MgNiP in P4/nmm by r2SCAN meta-GGA -> Im ε_inter at ħω = 3 eV 11, Im ε_inter at ħω = 5 eV 7.4